DFT results

Compound; Space group; System; Functional; Remark; Energy required to interchange two atoms on nearby lattice sites [eV]
S3Sc2; Fddd; S_Sc–Sc_S double antisite, charge: 0; r²SCAN; ends as another defect, in which an exchanged atom lies far from the site that it was given; 6.69